Formula  Symmetry  Functional  Result
Li6ZnGa2  R-3m  DFT-r2SCAN  net magnetic moment μ 0.00 μB/atom
La8Co2Ni  Cm  DFT-r2SCAN  ρλ along the worst axis 42.8 ×10⁻¹⁶ Ω m²